Sc$_2$Te$_3$ (scandium telluride) (R$\bar{3}$m, rhombohedral) was studied in r²SCAN, where its volume of the conventional unit cell (hexagonal axes, 15 atoms) equals 466.5 Å³.

Within rSCAN, GaGe (F-43m) is found to have a volume of the conventional unit cell (Z = 4) of 187.8 Å³.

Within GGA-PBEsol, L12 TiPt3 (Pm-3m) is found to have a volume of the conventional unit cell (4 atoms) of 59.24 Å³.

Within GGA-PBEsol, the Pd-In compound PdIn$_2$ (Fm$\bar{3}$m, cubic) is found to have a volume of the conventional unit cell (Z = 4) of 256.7 Å³.

Sr3CoC7 (Cmcm) was studied in GGA-PBE, where its volume of the conventional unit cell equals 669.2 Å³ and its number of atoms in the cell equals 44.

Within rev-vdW-DF2, NbWMo$_2$Te$_8$ (niobium tungsten molybdenum telluride) (Pmm2, orthorhombic) is found to have a volume of the conventional unit cell (Z = 1) of 306.7 Å³ and a volume per atom of 25.56 Å³.

the Ag-Cu compound Ag$_4$Cu$_5$ (I4/mmm, tetragonal) was studied in EAM (force field) (remark: doubtful: it relaxed to a cell whose proportions differ from the given one's by over 8%), where its volume of the conventional unit cell (18 atoms) equals 262.3 Å³ and its volume per atom equals 14.57 Å³.

Within PET-OMat-S (machine-learned potential), Ba$_4$BrClP$_2$ (P2/m, monoclinic) is found to have a volume of the conventional unit cell (8 atoms) of 299.6 Å³.

Within GGA-PBEsol, the Fe-Cu-Al compound FeCuAl (P4/nmm, tetragonal) is found to have a volume of the conventional unit cell of 71.56 Å³ and a number of formula units Z of 2.

perovskite FeMn$_2$O$_6$Sb was studied in r²SCAN+U, where its volume of the conventional unit cell equals 216.6 Å³ and its number of atoms in the cell equals 20.

Within r²SCAN+rVV10, AtLi (P6$_3$mc, hexagonal) is found to have a volume of the conventional unit cell (Z = 2) of 141.6 Å³.

Within GGA-PBEsol, SrPdO$_3$ (strontium palladium oxide) (P6$_3$22, hexagonal) is found to have a volume of the conventional unit cell (10 atoms) of 149.3 Å³.

Kr (Fm$\bar{3}$m, cubic) was studied in r²SCAN+D4, where its volume of the conventional unit cell (4 atoms) equals 187.9 Å³.

Within r²SCANh, Ca$_{24}$PdSn$_3$O$_{32}$ (calcium palladium tin oxide) (Amm2, orthorhombic) is found to have a volume of the conventional unit cell (Z = 2) of 1703 Å³ and a volume per atom of 14.19 Å³.

BiK$_4$Na$_2$P (P$\bar{6}$m2, hexagonal) was studied in WC, where its volume of the conventional unit cell (Z = 1) equals 275.0 Å³.

Within SevenNet-l3i5 (machine-learned potential), rock-salt ClCs (Fm$\bar{3}$m, cubic) is found to have a volume of the conventional unit cell (Z = 4) of 359.3 Å³.

Within GAM, K$_2$MgSnS$_4$ (potassium magnesium tin sulfide) (I$\bar{4}$2m, tetragonal) is found to have a volume of the conventional unit cell of 423.7 Å³ and a number of atoms in the cell of 16.

Pb$_4$Ta$_2$O$_9$ (lead tantalum oxide) (P3, trigonal) was studied in r²SCAN, where its volume of the conventional unit cell equals 233.4 Å³ and its number of atoms in the cell equals 15.

SrCoMoN3 (P-1) was studied in r²SCAN+rVV10, where its volume of the conventional unit cell (Z = 2) equals 176.3 Å³ and its volume per atom equals 14.69 Å³.

Al2InGa3N6 (P31m) was studied in GGA-PBEsol, where its volume of the conventional unit cell (12 atoms) equals 139.6 Å³.

Cr23C6 (Fm-3m) was studied in vdW-DF3-opt2, where its volume of the conventional unit cell equals 1152 Å³, its number of atoms in the cell equals 116 and its volume per atom equals 9.930 Å³.

Within GGA-PBE, Co$_2$GeSi (Pmma, orthorhombic) is found to have a volume of the conventional unit cell of 97.58 Å³, a number of formula units Z of 2 and a volume per atom of 12.20 Å³.

Within rigid-ion Morse (force field), GeO$_4$Zr (Cmmm, orthorhombic) is found to have a volume of the conventional unit cell (Z = 2) of 132.7 Å³.

Within HSE, MgScTi$_2$N (magnesium scandium titanium nitride) (P4/mmm, tetragonal) is found to have a volume of the conventional unit cell (5 atoms) of 77.55 Å³.

CuO$_4$SiV (Cmcm, orthorhombic) was studied in PBE+U, where its volume of the conventional unit cell (28 atoms) equals 296.5 Å³ and its volume per atom equals 10.59 Å³.

Ta$_3$C$_2$ (tantalum carbide) (R$\bar{3}$m, rhombohedral) was studied in TM, where its volume of the conventional unit cell (hexagonal axes, Z = 3) equals 189.4 Å³ and its volume per atom equals 12.63 Å³.

Rb2KH3 (Immm) was studied in r²SCAN+rVV10, where its volume of the conventional unit cell equals 299.0 Å³ and its number of atoms in the cell equals 12.

Within r²SCAN, Ca$_2$BiInO$_6$ (calcium bismuth indium oxide) (P2$_1$/c, monoclinic) is found to have a volume of the conventional unit cell of 264.0 Å³ and a number of formula units Z of 2.

the Co-Ni-Cu-Al compound CoNiCuAl$_3$ (Amm2, orthorhombic) was studied in SevenNet-l3i5 (machine-learned potential), where its volume of the conventional unit cell (12 atoms) equals 147.4 Å³.

Within HSE, the La-Sc-In-Ga compound La$_2$Sc$_4$In$_3$Ga$_3$ (I4/mmm, tetragonal) is found to have a volume of the conventional unit cell of 558.3 Å³, a number of formula units Z of 2 and a volume per atom of 23.26 Å³.

Within r²SCANh, MgO$_5$Te$_2$ (Pbcn, orthorhombic) is found to have a volume of the conventional unit cell of 463.7 Å³ and a number of formula units Z of 4.

the Pt-Cu-Sn compound Pt$_4$CuSn (C2/m, monoclinic) was studied in r²SCAN, where its volume of the conventional unit cell (12 atoms) equals 187.0 Å³ and its volume per atom equals 15.58 Å³.